Computed values

- MoLiInO4 in #8: DFT-PBEsol volume of the conventional unit cell 501.3 Å³, number of atoms in the cell 28, volume per atom 17.90 Å³